Simulation summary

CsNaGa2I8 (R-3) by r2SCAN+rVV10 -> electric field gradient V_zz at Cs -0.65 ×10²¹ V/m², EFG asymmetry (Cs) 0.00, modulus of the cesium nuclear quadrupole coupling e²Qq/h 0.054 MHz, highest nuclear quadrupole resonance frequency of cesium 0.012 MHz, electric field gradient V_zz at Na -0.069 ×10²¹ V/m², EFG asymmetry (Na) 0.00
monoclinic Ti4OS8Cl6 (C2/c) by r2SCAN+rVV10 -> electric field gradient V_zz at O -3.15 ×10²¹ V/m², EFG asymmetry (O) 0.01, modulus of the oxygen nuclear quadrupole coupling e²Qq/h 1.95 MHz, highest nuclear quadrupole resonance frequency of oxygen 0.585 MHz
orthorhombic intermetallic InSn5 (Cmmm) by DFT (r2SCAN) -> electric field gradient V_zz at In 3.27 ×10²¹ V/m², EFG asymmetry (In) 0.45, modulus of the indium nuclear quadrupole coupling e²Qq/h 61.0 MHz, highest nuclear quadrupole resonance frequency of indium 10.0 MHz
Ba4Al3TiO4(PO4)4F4 (P-1) by DFT (r2SCAN) -> electric field gradient V_zz at Ti -8.93 ×10²¹ V/m², EFG asymmetry (Ti) 0.27, modulus of the titanium nuclear quadrupole coupling e²Qq/h 53.4 MHz, highest nuclear quadrupole resonance frequency of titanium 11.4 MHz
orthorhombic rubidium silver tin telluride Rb2Ag2SnTe4 (Fmm2) by r2SCAN+rVV10 -> electric field gradient V_zz at Sn -0.89 ×10²¹ V/m², EFG asymmetry (Sn) 0.59
tetragonal HfZr2Ni4Bi2Sb2 (I-42m) by DFT (r2SCAN) -> electric field gradient V_zz at Bi -26.3 ×10²¹ V/m², EFG asymmetry (Bi) 0.64, modulus of the bismuth nuclear quadrupole coupling e²Qq/h 268 MHz, highest nuclear quadrupole resonance frequency of bismuth 43.2 MHz, electric field gradient V_zz at Sb -6.67 ×10²¹ V/m², EFG asymmetry (Sb) 0.94
Ag5Pb2O6 (P-31m) by DFT (r2SCAN) -> electric field gradient V_zz at Pb 4.80 ×10²¹ V/m², EFG asymmetry (Pb) 0.00, electric field gradient V_zz at O -5.05 ×10²¹ V/m², EFG asymmetry (O) 0.03, modulus of the oxygen nuclear quadrupole coupling e²Qq/h 3.13 MHz, highest nuclear quadrupole resonance frequency of oxygen 0.937 MHz
tetragonal indium bismuth arsenide In2BiAs (I-42d) by r2SCAN+rVV10 -> electric field gradient V_zz at As 1.34 ×10²¹ V/m², EFG asymmetry (As) 0.00, modulus of the arsenic nuclear quadrupole coupling e²Qq/h 10.1 MHz, highest nuclear quadrupole resonance frequency of arsenic 5.04 MHz
TlU(PO4)2 (P-3m1) by r2SCAN+U -> electric field gradient V_zz at Tl 4.70 ×10²¹ V/m², EFG asymmetry (Tl) 0.00, electric field gradient V_zz at P -5.41 ×10²¹ V/m², EFG asymmetry (P) 0.00
monoclinic intermetallic Cu2AgZn8 (C2/m) by DFT (r2SCAN) -> electric field gradient V_zz at Cu -0.78 ×10²¹ V/m², EFG asymmetry (Cu) 0.92, modulus of the copper nuclear quadrupole coupling e²Qq/h 4.14 MHz, highest nuclear quadrupole resonance frequency of copper 2.34 MHz, electric field gradient V_zz at Ag -1.30 ×10²¹ V/m², EFG asymmetry (Ag) 0.11
Ca2NiGe (R3m) by r2SCAN+rVV10 -> electric field gradient V_zz at Ni 4.23 ×10²¹ V/m², EFG asymmetry (Ni) 0.00, modulus of the nickel nuclear quadrupole coupling e²Qq/h 16.6 MHz, highest nuclear quadrupole resonance frequency of nickel 8.28 MHz, electric field gradient V_zz at Ge 8.62 ×10²¹ V/m², EFG asymmetry (Ge) 0.00
orthorhombic intermetallic Sr3Pd2Ag9 (Immm) by DFT (r2SCAN) -> electric field gradient V_zz at Pd -3.60 ×10²¹ V/m², EFG asymmetry (Pd) 0.58, modulus of the palladium nuclear quadrupole coupling e²Qq/h 57.4 MHz, highest nuclear quadrupole resonance frequency of palladium 16.3 MHz
hexagonal Zr5Si3N (P63/mcm) by DFT (r2SCAN) -> electric field gradient V_zz at Si 3.86 ×10²¹ V/m², EFG asymmetry (Si) 0.81, electric field gradient V_zz at N -1.29 ×10²¹ V/m², EFG asymmetry (N) 0.00, modulus of the nitrogen nuclear quadrupole coupling e²Qq/h 0.637 MHz, highest nuclear quadrupole resonance frequency of nitrogen 0.477 MHz
monoclinic strontium gallium tantalum oxide Sr2GaTaO6 (C2/m) by DFT (r2SCAN) -> electric field gradient V_zz at Sr -1.45 ×10²¹ V/m², EFG asymmetry (Sr) 0.47, modulus of the strontium nuclear quadrupole coupling e²Qq/h 10.7 MHz, highest nuclear quadrupole resonance frequency of strontium 1.75 MHz, electric field gradient V_zz at Ga 0.21 ×10²¹ V/m², EFG asymmetry (Ga) 0.39
CeRhH (Cmc21) by DFT (r2SCAN) -> electric field gradient V_zz at Rh -21.5 ×10²¹ V/m², EFG asymmetry (Rh) 0.53, electric field gradient V_zz at H 0.93 ×10²¹ V/m², EFG asymmetry (H) 0.05, modulus of the hydrogen nuclear quadrupole coupling e²Qq/h 0.064 MHz, highest nuclear quadrupole resonance frequency of hydrogen 0.049 MHz
Sr2AgAl3Ge4 (P-4m2) by DFT (r2SCAN) -> electric field gradient V_zz at Sr -1.07 ×10²¹ V/m², EFG asymmetry (Sr) 0.57, modulus of the strontium nuclear quadrupole coupling e²Qq/h 7.90 MHz, highest nuclear quadrupole resonance frequency of strontium 1.28 MHz, electric field gradient V_zz at Ag -2.60 ×10²¹ V/m², EFG asymmetry (Ag) 0.00
monoclinic intermetallic Y3Mg2Pd4 (C2/m) by DFT (r2SCAN) -> electric field gradient V_zz at Mg 2.34 ×10²¹ V/m², EFG asymmetry (Mg) 0.01, modulus of the magnesium nuclear quadrupole coupling e²Qq/h 11.3 MHz, highest nuclear quadrupole resonance frequency of magnesium 3.38 MHz
tetragonal Ag2CuSbS4 (I-42m) by DFT (r2SCAN) -> electric field gradient V_zz at Sb 1.01 ×10²¹ V/m², EFG asymmetry (Sb) 0.00, modulus of the antimony nuclear quadrupole coupling e²Qq/h 13.3 MHz, highest nuclear quadrupole resonance frequency of antimony 3.98 MHz, electric field gradient V_zz at S 17.4 ×10²¹ V/m², EFG asymmetry (S) 0.28
1T-NiTe2 (P-3m1) by r2SCAN+rVV10 -> electric field gradient V_zz at Ni 0.88 ×10²¹ V/m², EFG asymmetry (Ni) 0.00, modulus of the nickel nuclear quadrupole coupling e²Qq/h 3.46 MHz, highest nuclear quadrupole resonance frequency of nickel 1.73 MHz, electric field gradient V_zz at Te 9.79 ×10²¹ V/m², EFG asymmetry (Te) 0.00
orthorhombic strontium aluminum silicide Sr3Al2Si3 (Cmcm) by DFT (r2SCAN) -> electric field gradient V_zz at Al -0.34 ×10²¹ V/m², EFG asymmetry (Al) 0.95, modulus of the aluminum nuclear quadrupole coupling e²Qq/h 1.21 MHz, highest nuclear quadrupole resonance frequency of aluminum 0.324 MHz
rhombohedral palladium tin antimonide Pd2Sn4Sb (R-3m) by DFT (r2SCAN) -> electric field gradient V_zz at Pd 1.82 ×10²¹ V/m², EFG asymmetry (Pd) 0.00, modulus of the palladium nuclear quadrupole coupling e²Qq/h 29.0 MHz, highest nuclear quadrupole resonance frequency of palladium 8.71 MHz, electric field gradient V_zz at Sb 13.1 ×10²¹ V/m², EFG asymmetry (Sb) 0.00
orthorhombic intermetallic MgPd3 (Pmmn) by DFT (r2SCAN) -> electric field gradient V_zz at Mg -0.05 ×10²¹ V/m², EFG asymmetry (Mg) 0.85, modulus of the magnesium nuclear quadrupole coupling e²Qq/h 0.262 MHz, highest nuclear quadrupole resonance frequency of magnesium 0.071 MHz
tetragonal intermetallic TiTa4Fe5 (P4/mmm) by DFT (r2SCAN) -> electric field gradient V_zz at Ti -0.49 ×10²¹ V/m², EFG asymmetry (Ti) 0.00, modulus of the titanium nuclear quadrupole coupling e²Qq/h 2.96 MHz, highest nuclear quadrupole resonance frequency of titanium 0.633 MHz
Ta5Si3B (P63/mcm) by DFT (r2SCAN) -> electric field gradient V_zz at Si 3.68 ×10²¹ V/m², EFG asymmetry (Si) 0.73, electric field gradient V_zz at B 0.68 ×10²¹ V/m², EFG asymmetry (B) 0.00, modulus of the boron nuclear quadrupole coupling e²Qq/h 0.671 MHz, highest nuclear quadrupole resonance frequency of boron 0.336 MHz